Pb3SnSe4 in R-3m / LDA / cell volume V (hexagonal axes, Z = 3): 640.5 Å³
cubic Rb2KInF6 in Fm-3m, cubic / r2SCAN / cell volume V (40 atoms): 760.1 Å³
trigonal CsNi2Te3 in P-3m1, trigonal / r2SCAN+rVV10 / cell volume V: 364.2 Å³ / number of formula units Z: 2
rhombohedral TiTaAgC in R3m, rhombohedral / r2SCAN / cell volume V (hexagonal axes, Z = 3): 174.3 Å³
orthorhombic Al5N4P in Imm2, orthorhombic / HSE06 / cell volume V (20 atoms): 238.3 Å³
Xe in Fm-3m / PBEsol+D3(BJ) / cell volume V: 216.2 Å³ / number of atoms in the cell: 4
cubic YAuPb in F-43m, cubic / r2SCAN / cell volume V (Z = 4): 313.8 Å³
rhombohedral TlLuTe2 in R-3m, rhombohedral / r2SCAN+rVV10 / cell volume V (hexagonal axes): 395.5 Å³ / number of formula units Z: 3 / volume per atom: 32.96 Å³
B2 LaIn / r2SCAN / cell volume V (2 atoms): 61.94 Å³
tetragonal TiRuNiAl in P4mm, tetragonal / OFR2 / cell volume V: 52.68 Å³ / number of formula units Z: 1
monoclinic SrLa2MnO6 in P21/c, monoclinic / r2SCAN+U / cell volume V (40 atoms): 548.0 Å³
tetragonal FeRu2 in I4/mmm, tetragonal / WC / cell volume V: 75.83 Å³ / number of formula units Z: 2 / volume per atom: 12.64 Å³
trigonal SnSSe in P-3m1, trigonal / vdW-DF-cx / cell volume V (6 atoms): 148.5 Å³ / volume per atom: 24.75 Å³
tetragonal Ba3Sn4Bi in I4/mcm, tetragonal / r2SCAN / cell volume V (32 atoms): 1162 Å³ / volume per atom: 36.30 Å³
tetragonal CoAgRu in I4mm, tetragonal / SevenNet-0 (machine-learned potential) / cell volume V: 86.26 Å³ / number of formula units Z: 2
orthorhombic RhW7Se16 in Amm2, orthorhombic / r2SCAN+rVV10 / cell volume V (48 atoms): 997.0 Å³